HfZrO4 in Pc, Al on Zr's site next to W on Hf's site, an ordered alloy / DFT-HSE06 / transition level above valence band (-1/-2) 4.67 eV / transition level below conduction band (-1/-2) 0.91 eV / transition level above valence band (-2/-3) 5.09 eV / transition level below conduction band (-2/-3) 0.50 eV